DFT results

DFT (r2SCAN) predicts that La3IrPd in C2/m has a density of electronic states at εF of 0.79 per eV per atom.

DFT (r2SCAN) gives amorphous Mo50Si32Ta18 alloy (remark: a learned potential made the glass) a harmonic vibrational heat capacity per unit mass at 500 K of 0.268 kJ/(kg K) and a harmonic vibrational heat capacity per unit mass at 600 K of 0.271 kJ/(kg K).

r2SCAN+rVV10 gives BiBa6Te2At3 in C2/m a Ba 5p orbital occupancy per atom of 5.9, a DOS-weighted average of E − EF over occupied Ba 5p states of -15.09 eV, a Bi 6s orbital occupancy per atom of 1.8, a DOS-weighted average of E − EF over occupied Bi 6s states of -10.57 eV, a Bi 6p orbital occupancy per atom of 5.0 and a DOS-weighted average of E − EF over occupied Bi 6p states of -2.08 eV.

Boltzmann equation in r2SCAN+U, with Mg's mass set to 58.7 predicts that NiMgO2 in I41/amd (temperature: 300, mass of: Mg, mass: 58.7) (remark: without scattering by spins) has a Tr(κph)/3 at T = 300 K from the phonon Boltzmann equation at the r2SCAN+U level, with one atomic species assigned a different mass of 38.57 W/(m K), a κL along the highest-κL direction with one element's mass modified (BTE, r²SCAN+U, 300 K) of 39.48 W/(m K), a r2SCAN+U BTE phonon thermal conductivity κph in the direction of poorest heat conduction at 300 K, with one element's atomic mass changed of 36.76 W/(m K), a lattice thermal conductivity anisotropy ratio κ_max/κ_min at 300 K (BTE, r2SCAN+U, one element's mass changed) of 1.07, a r2SCAN+U BTE mean phonon thermal conductivity κph at 300 K with no isotope disorder and the mass of one element substituted of 39.83 W/(m K) and a lattice thermal conductivity along the a axis at 300 K from the Boltzmann transport equation using r²SCAN+U, with the mass of one element altered of 39.48 W/(m K).

DFT (r2SCAN) predicts that Sn2Pd9Ni in P4/mmm has a shortest Ni–Pd distance of 2.71 Å, a minimum Pd–Pd interatomic distance of 2.71 Å and a shortest Pd–Sn distance of 2.81 Å.

DFT (r2SCAN) gives HfMgN2 in Pnma a bandgap (r2SCAN, SOC not included) of 1.98 eV.

r2SCAN+rVV10 gives As2S3O12 in P21/c a bulk modulus B of 24 GPa.

hybrid DFT (HSE06) gives VYKCl6 in P-31c a maximum absolute site-projected moment within V spheres of 2.51 μ_B.

DFT-PBEsol gives orthorhombic bismuth triselenide in Pnma (+1.5% biaxial strain parallel to (001), zero out-of-plane strain) an electron band mass of 0.27 mₑ. Measurements on unstrained Bi2Se3 (trigonal, R-3m) find an electron mass of 0.15 m_e (density-of-states).

r2SCAN+rVV10 gives C10H6O6 in C2/c a theoretical minimum direct band gap of 2.544 eV.

DFT (r2SCAN) predicts that Ga4AuPt3Ba2 in P-4m2 has a Ba 5p orbital occupancy per atom of 5.9, a DOS-weighted average of E − EF over occupied Ba 5p states of -13.34 eV, a Pt 5d orbital occupancy per atom of 9.1, a DOS-weighted average of E − EF over occupied Pt 5d states of -3.22 eV, an Au 5d orbital occupancy per atom of 9.6 and a DOS-weighted average of E − EF over occupied Au 5d states of -5.06 eV.

DFT (r2SCAN) gives PtVGe in P21/m a shortest Pt–Ge distance of 2.50 Å and a shortest V–Ge distance of 2.63 Å.

r2SCAN+rVV10 predicts that MoVSe4 in P-6m2 has an E_f of -0.80 eV per atom.

DFT (r2SCAN) gives Co4ZrHf3 in R-3m a Hf 5d orbital occupancy per atom of 3.2, a DOS-weighted average of E − EF over occupied Hf 5d states of -2.60 eV, a Zr 4d orbital occupancy per atom of 3.2, a DOS-weighted average of E − EF over occupied Zr 4d states of -2.54 eV, a Co 3d orbital occupancy per atom of 7.7 and a DOS-weighted average of E − EF over occupied Co 3d states of -2.51 eV.

r2SCAN with HSE06's shift predicts that a-As32Ge34Te34 (remark: a learned potential made the glass) has an index of refraction at 1550 nm of 4.348.

DFT (r2SCAN) gives the random-alloy phase of (GdxLa1−x)2Sn2O7 (x = 0.375) in Fd-3m a mass per unit volume of 7.08 g/cm3 and a relative excess volume V^E/V_Vegard of 0.0 %.

DFT (r2SCAN) gives RuTl2F6 in C2/m a Weiss temperature of -2.8 K.

r2SCAN+rVV10 predicts that dihydrogen telluride (H2Te) in P21/m has an avg. Bader charge (H) of -0.01 e and an avg. Bader charge (Te) of 0.02 e.

DFT (r2SCAN) predicts that Ga4V2Y in I4/mmm has a maximum ρλ over the transport axes of 42.3 ×10⁻¹⁶ Ω m².

r2SCAN+U predicts that LaYTi2O6 in Pmc21 has an E_f of -3.57 eV per atom.

PET-OMAD-S (machine-learned potential) gives KRb3I8 in Cm a volume per atom of 48.3 A^3/atom.

DFT (r2SCAN) predicts that monoclinic NiP2 in C2/c has a slope of ω(P) for the highest-energy phonon of 4.6 cm-1/GPa, a γi of the highest-frequency mode of 0.99, a lowest mode Grüneisen constant from 50 cm-1 upwards of -1.27 and a K0 of 101 GPa.

r2SCAN+rVV10 shifted to the HSE06 gap gives Mg(CH2N5)2·4H2O in P-1 a lowest photon energy with direct absorption coefficient α_dir ≥ 1 μm⁻¹ of 5.52 eV, a theoretical E_onset − Eg of 0.18 eV, a lowest photon energy with direct absorption coefficient α_dir ≥ 10 μm⁻¹ of 5.69 eV, a direct contribution to the absorption coefficient at 589 nm of 0.00 per μm and an ideal solar cell efficiency for a 0.5 μm thick absorber with direct absorption only of 0.0 %.

DFT (LDA) gives half-Heusler TiCoSb in F-43m a shear modulus (isotropic average) of 85.3 GPa, an isotropic Young's modulus of 219 GPa, an isotropic Poisson ratio ν of 0.283, an elastic stiffness c11 of 304 GPa, an elastic stiffness c12 of 100 GPa and an elastic stiffness c13 of 100 GPa. As measured, TiCoSb (F-43m) has a Young's modulus of 196 GPa (half-Heusler, polycrystal, spark plasma sintered, PEM).

r2SCAN with the coupling to phonons gives BaCa6Mg6 in R3m (spin-orbit: if heavy) a Sommerfeld coefficient γ (r2SCAN, SOC-corrected where applicable) of 35.83 mJ/(mol K²).

hybrid DFT (HSE06) predicts that Tl2AgIn3F12 in R-3m has a theoretical bandgap of 4.94 eV.

DFT (r2SCAN) gives BeZnPb2P2As2 in P1 a volume per atom of 23.6 A^3/atom.

HSE06+SOC gives p-type carriers in Sn2CsBr5 in I4/mcm a 300 K Seebeck coefficient when doped to 1e+18 carriers per cubic centimeter of 697 μV K⁻¹, a 300 K Seebeck coefficient when doped to 1e+19 carriers per cubic centimeter of 499 μV K⁻¹, a 300 K Seebeck coefficient when doped to 1e+20 carriers per cubic centimeter of 303 μV K⁻¹ and a 300 K Seebeck coefficient when doped to 1e+21 carriers per cubic centimeter of 123 μV K⁻¹.

HSE06+SOC predicts that p-type carriers in BaHfP2O8 in C2/m has a 600 K Seebeck coefficient when doped to 1e+18 carriers per cubic centimeter of 790 μV K⁻¹, a 600 K Seebeck coefficient when doped to 1e+19 carriers per cubic centimeter of 592 μV K⁻¹, a 600 K Seebeck coefficient when doped to 1e+20 carriers per cubic centimeter of 394 μV K⁻¹ and a 600 K Seebeck coefficient when doped to 1e+21 carriers per cubic centimeter of 198 μV K⁻¹.

hybrid DFT (HSE06) gives AlAgK2As2 in Cmce an E_f of -0.53 eV per atom.

DFT (r2SCAN) predicts that zinc titanium nitride (ZnTiN2) in I-42d (+1.12% [001]/[100] shear strain) has a ΔE vs. the undeformed cell of 0.411 meV atom⁻¹ and a σ_shear of 0.983 GPa.

AM05 predicts that YRu6P4 in P-6m2 has a volume per atom of 13.6 A^3/atom.